Simulation summary

* B2 RhGa [Pm-3m, No. 221]: BEEF-vdW cell volume V (Z = 1) 28.46 Å³
* TaTi₃Si₈ [C222, No. 21]: SCAN+rVV10 cell volume V (Z = 2) 336.1 Å³, volume per atom 14.00 Å³